tetragonal ScHfIn6 in P4/mmm, No. 123
functional: r²SCAN
unit cell volume (8 atoms): 179.1 Å³

Cr2VF6 in C2
functional: PBE+U
unit-cell volume (18 atoms): 241.4 Å³
volume per atom: 13.41 Å³